First-principles data

Task: estimate the r2SCAN result for orthorhombic Ba2CrF6 in #64.
Answer: average volume per atom 15.6 Å³/atom